Simulation summary

r²SCAN+rVV10 run on GaVF6 [R-3] finished: shear modulus G = 46 GPa, elastic modulus (E) = 102 GPa
DFT (r2SCAN) run on Hf2Ni2AlBi [I-42d] finished: me* (DOS) = 0.77 mₑ, CB effective density of states at 300 K = 1.7e+19 per cm³, energy difference between the first and second conduction bands = 0.00 eV, hole effective mass = 1.1 mₑ, mdh* = 3.8 mₑ, effective density of states for holes at T = 300 K = 1.8e+20 per cm³
hybrid DFT (HSE06) run on Li2SrGeS4 [I-42m], (110) surface, ending in half a plane of Li over S, from the bulk band edges finished: VBM depth below vacuum = 5.92 eV
DFT (r2SCAN) run on Ta2VRh [Ama2] finished: electric field gradient Vzz at V = -1.05 ×10²¹ V/m², ηQ(V) = 0.86, abs(CQ) for V = 1.32 MHz, highest ν_NQR(V) = 0.260 MHz, electric field gradient Vzz at Rh = -1.81 ×10²¹ V/m², ηQ(Rh) = 0.14
hybrid DFT (HSE06) run on Hg3Zn3SeTe5 [Pm], antimony atom occupying a mercury lattice site (Sb_Hg) (site 2 of 3), 1 in 6 finished: theoretical width of the largest electronic gap close to EF = 0.910 eV, theoretical energy gap between occupied and unoccupied states = 0.000 eV
r²SCAN with HSE06's shift run on melt-quenched amorphous Si-B-O-N (cation ratio Si:B = 88:12, N/(N+O) = 0.8) (remark: a learned potential made the glass) finished: theoretical optical gap E_opt from Tauc extrapolation = 4.689 eV, n at 633 nm = 1.956
DFT (r2SCAN) run on NiGaSnSiO6 [R3] finished: volume = 9.9 Å³ per atom
r²SCAN+rVV10 run on InAl4Sb5 [Imm2] finished: phonon free energy at 50 K = 33 meV atom⁻¹, phonon free energy at 100 K = 28 meV atom⁻¹, phonon free energy at 298 K = -24 meV atom⁻¹, phonon free energy at 600 K = -161 meV atom⁻¹, phonon free energy at 1000 K = -402 meV atom⁻¹
DFT (r2SCAN) run on Pd4Au3 [Immm] finished: theoretical band gap including spin-orbit coupling = 0.00 eV
r²SCAN+rVV10 run on LaSeCl [Pnma] finished: first moment of the normalized lanthanum partial phonon density of states = 106 1/cm, first moment of the normalized selenium partial phonon density of states = 127 1/cm, first moment of the normalized chlorine partial phonon density of states = 195 1/cm
hybrid DFT (HSE06) run on Rb2CoS2 [Ibam], phosphorus atom occupying a sulfur lattice site (P_S), 25% P (remark: not the ground state) finished: net spin magnetisation per cell = 5 Bohr magnetons, largest local magnetic moment (spin contribution) = 2.119 Bohr magnetons
DFT (r2SCAN) run on Ca2MgO3 [P-3m1] finished: first moment of the normalized calcium partial phonon density of states = 259 1/cm, first moment of the normalized magnesium partial phonon density of states = 272 1/cm, first moment of the normalized oxygen partial phonon density of states = 374 1/cm
DFT (r2SCAN) run on AgPbSF [P4/nmm] finished: electron occupation of the 4d subshell per silver atom = 9.8, Ag 4d-band center vs. VBM (occupied states) = -3.62 eV, electron occupation of the 6s subshell per lead atom = 1.9, Pb 6s-band center vs. VBM (occupied states) = -6.99 eV, electron occupation of the 6p subshell per lead atom = 0.9, Pb 6p-band center vs. VBM (occupied states) = -4.17 eV
r²SCAN+U+rVV10 run on NaBiMnCl6 [P-31c] finished: K/μ = 2.32, longitudinal speed of sound = 3.38 km/s, vt = 1.77 km/s, average acoustic velocity = 1.98 km/s, θD = 199 K, κL,min = 0.44 W/(m·K)
DFT (r2SCAN) run on HfZrGe2 [R-3m] finished: resistivity × MFP, worst axis = 35.9 ×10⁻¹⁶ Ω m²
DFT (r2SCAN) run on VFe5 [P4/mmm] finished: heat of formation = -0.07 eV/atom
DFT (r2SCAN) run on Ca3Cu4Sb4 [P-3m1] finished: imaginary part of the interband dielectric function at 0.5 eV = 10, imaginary part of the interband dielectric function at 0.75 eV = 11, imaginary part of the interband dielectric function at 1 eV = 7.3, imaginary part of the interband dielectric function at 1.25 eV = 6.4, imaginary part of the interband dielectric function at 1.5 eV = 12, imaginary part of the interband dielectric function at 2 eV = 13
r²SCAN+rVV10 with HSE06 band edges run on Ge (111) (Fd-3m)/CaIn2P2 (0001) (P63/mmc) finished: valence band lineup (Ge measured from CaIn2P2) = 0.264 eV, conduction band lineup (Ge measured from CaIn2P2) = -0.206 eV
r²SCAN+U+rVV10 run on MnSO3·3H2O [P212121] finished: ΘCW = -9.1 K
r²SCAN+rVV10 run on Ca5GeSe6(10-1) surface [C2/m], top layer Ca5GeSe6, then Ca5GeSe6 finished: perpendicular relaxation of the outermost selenium atoms away from the slab's central plane = 0.03 Å, perpendicular relaxation of the outermost calcium atoms away from the slab's central plane = -0.08 Å, perpendicular relaxation of the outermost germanium atoms away from the slab's central plane = -0.19 Å
hybrid DFT (HSE06) run on WCl4 [P-1] finished: high-frequency dielectric constant ε∞ = 3.90, refractive index n = 1.98, n_max − n_min = 0.382, below-bandgap Fresnel reflectance = 0.108, electronic polarizability αe = 14.5 Å³ per formula unit
DFT (r2SCAN) run on RhRuO4 [Cmmm] finished: intensity reflection coefficient at 450 nm = 34 %, intensity reflection coefficient at 550 nm = 26 %, intensity reflection coefficient at 633 nm = 38 %, intensity reflection coefficient at 650 nm = 41 %
r²SCAN with HSE06 band edges run on lutetium tantalate [I41/a], missing oxygen atom (v_O) (remark: further charges may be stable) finished: photoluminescence linewidth at 300 K for recombination of a valence-band hole with the defect in charge state +1 = 0.69 eV
DFT (r2SCAN) run on Ag2ZnSiO4 [Pc] (remark: signs depend on the cell's orientation) finished: second-order NLO tensor element d11 = -22.1 pm/V, second-order NLO tensor element d13 = 6.29 pm/V, second-order NLO tensor element d12 = 3.26 pm/V, second-order NLO tensor element d33 = 1.93 pm/V, second-order NLO tensor element d31 = 1.58 pm/V, second-order NLO tensor element d32 = 1.50 pm/V
DFT (r2SCAN) run on Sc4Rh2PtZn [R-3m] finished: electron occupation of the 3d subshell per scandium atom = 1.9, occupied Sc 3d band center relative to the Fermi level = -2.47 eV, electron occupation of the 4d subshell per rhodium atom = 8.4, occupied Rh 4d band center relative to the Fermi level = -2.73 eV, electron occupation of the 5d subshell per platinum atom = 9.0, occupied Pt 5d band center relative to the Fermi level = -4.14 eV
DFT (r2SCAN) run on CaRuIrB2 [I-4m2] finished: Ca 3d partial density of states at the Fermi level per eV per Ca atom = 0.21, Ru 4d partial density of states at the Fermi level per eV per Ru atom = 0.45, Ir 5d partial density of states at the Fermi level per eV per Ir atom = 0.27, B 2p partial density of states at the Fermi level per eV per B atom = 0.18
r²SCAN+U shifted to the HSE06 gap run on LiCdCoF6 [C2/c] finished: principal refractive index at 589 nm (45° from a) = 1.57, refractive index n for 589 nm light polarised at 45° to the c axis = 1.60, RI at 589 nm (along b) = 1.61
r²SCAN+U run on (VxFe1−x)2O3 (x = 0.625) [R-3c], chemically disordered alloy finished: heat of formation = -2.21 eV/atom
DFT (r2SCAN) run on Zr2N2S [P63/mmc] finished: bulk modulus K = 171 GPa
hybrid DFT (HSE06) run on LaHfC [Pmmn] finished: mean density of states in a window of roughly ±0.2 eV centred on EF = 0.712 states/eV per atom
DFT (r2SCAN) run on LaNiRhIn [Pmma] finished: electric field gradient Vzz at La = -3.05 ×10²¹ V/m², ηQ(La) = 0.21, abs(CQ) for La = 15.2 MHz, highest ν_NQR(La) = 3.24 MHz, electric field gradient Vzz at Ni = -3.67 ×10²¹ V/m², ηQ(Ni) = 0.18
HSE12s run on Al2BP3(100) surface [Imm2], 5.4 Å film finished: VBM depth below vacuum = 5.93 eV